DFT results

formula  space group  functional  unit cell volume (32 atoms) [Å³]
Ti<sub>5</sub>B<sub>2</sub>P  No. 140  r2SCAN  414.1